Calculated properties

Compound & Symmetry & Functional & Mode-averaged phonon linewidth normalized by frequency at 300 K in r2SCAN with van der Waals corrections [%] \\
\hline
tetragonal Ca$_{4}$Bi$_{2}$O (calcium bismuth oxide) & I4/mmm, tetragonal & Boltzmann equation in r2SCAN+rVV10 & 29.4 \\